{"compound": "ScVGe", "space_group": "P4/nmm", "method": "PBEsol", "remark": "the magnetic order is undecided", "magnetic moment [μB per formula unit]": 0.30}
{"compound": "Sr₂FeF₆", "space_group": "Cmce", "method": "PBE", "magnetic moment [μB per formula unit]": 4.00}